Simulation summary

## trigonal BaV2SiO8 (P-3)
DFT-r2SCAN results
electron effective mass: 6.40 m_e

## CsSbTeO6 (P312)
DFT-r2SCAN results
electron effective mass: 0.54 m_e

## tetragonal manganese tetrafluoride (P4_2/mnm)
r2SCAN+U+rVV10 results
electron effective mass: 1.30 m_e

## CsBaFe2Br8 (P1)
r2SCAN+U+rVV10 results
electron effective mass: 42.00 m_e

## rhombohedral Zn3InAlSe6 (R3)
DFT-HSE06 results
electron effective mass: 0.17 m_e

## hexagonal Y4MnOS6 (P6_3mc)
DFT-r2SCAN results
electron effective mass: 2.30 m_e

## monoclinic silicon disulfide (P2_1/c)
rMGGAC results
electron effective mass: 0.57 m_e

## monoclinic C14H16N2O3S (Pc)
r2SCAN+rVV10 results
electron effective mass: 7.70 m_e

## monoclinic LiY2RuO6 (P2_1/c)
DFT-PBEsol results
remark: doubtful: the gap is so narrow that the bands may be inverted
electron effective mass: 1.70 m_e

## rhombohedral terbium iron borate (R32)
r2SCAN+U results
electron effective mass: 29.00 m_e

## tetragonal carbon dioxide (P4_2/mnm)
DFT (LDA) results
electron effective mass: 1.60 m_e

## Sc4Se3O4 (Amm2)
OFR2 results
remark: doubtful
electron effective mass: 0.10 m_e

## monoclinic Mg2Sn3ZnO6 (Pm)
rev-vdW-DF2 results
electron effective mass: 0.56 m_e

## LaAc2NpO8 (P2/m)
DFT-r2SCAN results
electron effective mass: 4.80 m_e

## tetragonal Tl2CdGeTe4 (I-42m)
HSE06 with spin-orbit coupling where it matters, over all directions results
electron effective mass: 0.34 m_e

## Cs3Li3As2 (R-3m)
DFT (LDA) results
electron effective mass: 0.19 m_e